Computed values

Co3S4 in Fd-3m by vdW-DF-cx => magnetic moment 0.00 μB/formula unit
hexagonal AsPtSr in P6_3/mmc by GGA-PBEsol => net magnetic moment 0.00 μB per formula unit
tetragonal Ir2SnZr2 in P4/mbm by r²SCAN => magnetic moment 0.00 μB/formula unit
hexagonal LaNiZn4 in P-6m2 by r²SCAN => net moment per formula unit 0.00 μB
Cu2SeS4 in C2 by GGA-PBE => total magnetic moment 0.00 μB/formula unit
tetragonal MnSnTe4Tl2 in I-42m by PBEsol+U => total magnetic moment 0.00 μB/formula unit
triclinic LuO4W in P-1 by r2SCAN+U+rVV10 => total spin moment per formula unit 0.00 μB
monoclinic strontium tantalum oxynitride in Cc by r2SCANh => magnetic moment per formula unit 0.00 μB
Bi7NiSb24S48 in Cm by r2SCAN+rVV10 (remark: the magnetic order is undecided) => magnetic moment 0.00 μB per formula unit
tetragonal Ge12RhRu7 in P-4 by r²SCAN => magnetic moment 0.00 μB/formula unit
rhombohedral COZr2 in R-3m by r²SCAN => net moment per formula unit 0.00 μB
hexagonal B2Co3Mg in P6/mmm by r²SCAN => total magnetic moment 0.00 μB/formula unit